At the GFN1-xTB (tight binding) level, boron monoarsenide in P6$_{3}$/mmc, No. 194 shows a lowest optical phonon at the zone centre (negative if imaginary) of -204.9 cm⁻¹. At the PBEsol level, the (010) surface of Ta2AsP in Imm2 (10.2 Å film) shows a density of states within about 0.2 eV of the Fermi level of 0.498 states/eV per atom.